First-principles data

r2SCAN with HSE06 band edges gives Zr on the Po site in PoO$_2$ (polonium dioxide) [Fm$\bar{3}$m] (in the growth environment that most promotes this defect) (remark: further charges may be stable) a defect formation energy of the +4 charge state for E$_F$ at the valence band edge of -2.23 eV and a defect formation energy of the 0 charge state for E$_F$ at the valence band edge of 0.57 eV.

r2SCAN shifted to the HSE06 gap predicts that Li2PbP2O7 [R32] has a long-wavelength index of refraction of 1.64, a clamped-ion dielectric permittivity ε(∞) of 2.69, a real part of the complex refractive index at 589 nm of 1.66, a long-wavelength Δn of 0.001, a Δn at 589 nm of 0.002 and an Abbe coefficient of 44.

r2SCAN+rVV10 with HSE06 band edges predicts that R-3m CsICl2(10-11) on P-4m2 HgCdTe2(112) [zincblende (110)] has a VBO (CsICl$_2$ − HgCdTe$_2$) of -1.54 eV and a CBO (CsICl$_2$ − HgCdTe$_2$) of 1.23 eV.

hybrid DFT (HSE06) gives ordered FeSi$_{0.25}$Ge$_{0.75}$ [Im$\bar{3}$m] a polycrystalline shear modulus in the Voigt-Reuss-Hill approximation of 40.95 GPa, a Young's modulus (Voigt–Reuss–Hill average) of 116.0 GPa, a highest Γ-point phonon frequency of the simulation cell of 342.1 cm-1, a mixing energy relative to FeSi and FeGe in the Pm$\bar{3}$m structure of 32.61 meV per atom, a Poisson's ratio (Voigt–Reuss–Hill average) of 0.416 and a longitudinal sound velocity v$_l$ (polycrystalline) of 5.697 km s⁻¹.

DFT-PBEsol predicts that Ga on the Si site (5-fold site) in ordered CaZn$_2$Ge$_{0.5}$Si$_{1.5}$ [C222] (substitution level 1/9) has a density of states within about 0.4 eV of the Fermi energy of 0.200 states/eV per atom.

DFT (r2SCAN) predicts that the holmium osmium germanide Ho$_2$OsGe$_2$ [C2/m] has a mean ε2 over 800–2500 nm (interband only, no Drude term) of 23.

hybrid DFT (HSE06) gives the (112) BiCa$_2$Ba$_2$SbS surface [I4mm] (terminated by half a plane of Ca over Ba and Bi, from the bulk band edges) a surface EA of 1.86 eV.

r2SCAN+U gives K3Cu2MnCl9 [P-3m1] an average volume per atom of 23.1 Å^3/atom.